| Compound | Space group | Theory | Result |
|---|---|---|---|
| Al$_5$RhY | P4/mmm | PBEsol | volume of the unit cell (Z = 1) 124.1 Å³; volume per atom 17.74 Å³ |
| TiLa$_2$SnO$_6$ | P2$_1$/c | HSE06 | volume of the unit cell 286.0 Å³; number of formula units Z 2 |
| AlCo$_3$Sc$_2$ | R$\bar{3}$m | PET-OMat-S (machine-learned potential) | volume of the unit cell (hexagonal axes) 256.9 Å³; number of atoms in the cell 18; volume per atom 14.27 Å³ |
| AuHfB$_4$ | P6/mmm | mBEEF | volume of the unit cell 60.69 Å³; number of formula units Z 1 |
| Sr$_3$As$_2$ | Fdd2 | optB88-vdW | volume of the unit cell (Z = 8) 1470 Å³ |
| Al$_2$MgSe$_2$Te$_2$ | C2 | SCAN | volume of the unit cell (Z = 2) 406.1 Å³ |
| rhombohedral FeF3 | R-3c | r²SCAN+U | volume of the unit cell (hexagonal axes, Z = 6) 307.4 Å³ |
| Mg2SnSiP4 | I-4 | PET-OMAD-S (machine-learned potential) | volume of the unit cell 363.5 Å³; number of formula units Z 2; volume per atom 22.72 Å³ |